Calculated properties

According to r²SCAN+rVV10 with HSE06 band edges, Pm-3n V3Ge(110) deposited on Pnna BiTaO4(110) (remark: this method failed a lab check: a barrier's change between two metals on one substrate) has a φBn of 0.76 eV and a φBp of 3.46 eV.